Calculated properties

Ba2TiS4 (barium titanium sulfide) [Pnma], Al_Ti center by r2SCAN+rVV10 with HSE06 band edges (remark: further charges may be stable) → E(-/+) - E_VBM 0.80 eV, E_CBM - E(-/+) 2.15 eV
Sc4GaS3 (scandium gallium sulfide) [P6_3/mmc], (20-23) slab by DFT-r2SCAN → surface energy per unit area 1.01 J/m2
low quartz (silica), V_O-Zr_Si pair by DFT-HSE06 → pair binding energy (Zr_Si⁰ + V_O⁰ -> (Zr_Si-V_O)⁰, isolated defects minus complex) 0.06 eV, pair binding energy (Zr_Si⁻ + V_O⁰ -> (Zr_Si-V_O)⁻, isolated defects minus complex) 0.80 eV
Ce2O2Te (cerium oxytelluride) [I4/mmm] by DFT-r2SCAN → density 6.77 g/cm3, decomposition energy (negative if stable) -124 meV atom⁻¹, cohesive energy 6.39 eV/atom